Pb₂AsAt (R3̄m)
functional: r2SCAN+rVV10
imaginary part of the interband dielectric function at 0.5 eV: 2.1
imaginary part of the interband dielectric function at 0.75 eV: 3.9
imaginary part of the interband dielectric function at 1 eV: 5.8
imaginary part of the interband dielectric function at 1.25 eV: 9.2
imaginary part of the interband dielectric function at 1.5 eV: 12
imaginary part of the interband dielectric function at 2 eV: 27

copper aluminum titanium sulfide (Cu₅Al₉TiS₂₀) (Cm)
functional: DFT-r2SCAN
bulk modulus K: 94 GPa

intermetallic Fe₂CoAl (P4mm)
functional: DFT-r2SCAN
average Fe Bader charge: -0.29 e
average Co Bader charge: -1.02 e
average Al Bader charge: 1.60 e

Al₈Fe₃Mg₉Si₁₂O₄₈ (P1)
functional: r2SCAN+U
μ_0M_s: 0.062 T